Computed values

CaPt<sub>2</sub>Si<sub>3</sub> [C2/m, No. 12]; r²SCAN; ε′(633 nm) 0.65; imaginary dielectric function ε<sub>2</sub>(633 nm) 22
Pt2CuB2 [I4/mmm]; r²SCAN; ε′(633 nm) 12; imaginary dielectric function ε<sub>2</sub>(633 nm) 18
Zr<sub>4</sub>GeP<sub>2</sub> [Cmcm, No. 63]; r²SCAN; ε′(633 nm) 1.1; imaginary dielectric function ε<sub>2</sub>(633 nm) 15
NbSiP [I4/mmm, No. 139]; r²SCAN; ε′(633 nm) 4.4; imaginary dielectric function ε<sub>2</sub>(633 nm) 18
ScRhIr<sub>6</sub> [Fm-3m, No. 225]; r²SCAN; ε′(633 nm) -22; imaginary dielectric function ε<sub>2</sub>(633 nm) 33
YIr<sub>4</sub>Si<sub>2</sub> [P4<sub>2</sub>/mnm, No. 136]; r²SCAN; ε′(633 nm) 8.1; imaginary dielectric function ε<sub>2</sub>(633 nm) 22
YFe<sub>2</sub>B<sub>2</sub>C [I4/mmm, No. 139]; r²SCAN; ε′(633 nm) 1.5; imaginary dielectric function ε<sub>2</sub>(633 nm) 20
Ti2Ni3PdAl2 [P-4m2]; r²SCAN; ε′(633 nm) 7.7; imaginary dielectric function ε<sub>2</sub>(633 nm) 16